First-principles data

Pr4Mn3GeO12 in P-1; HSE; unit cell volume 243.0 Å³; number of atoms in the cell 20
ScInGeSiO7 in P1; MACE-MPA-0 (machine-learned potential); unit cell volume 139.4 Å³; number of formula units Z 1